DFT results

r2SCAN+rVV10 run on VNaCl₆ [C2/c] finished: unit cell volume = 743.4 Å³, number of atoms in the cell = 32